Calculated properties

Task: estimate the DFT (r2SCAN) result for MgFe4As12 (space group Im-3).
Answer: distance to the convex hull 73 meV atom⁻¹, atomization energy per atom 3.34 eV per atom, density of states at the Fermi level 0.28 per eV per atom, band value of the electronic specific heat coefficient 11.2 mJ/(mol K²) and density 6.61 g/cm3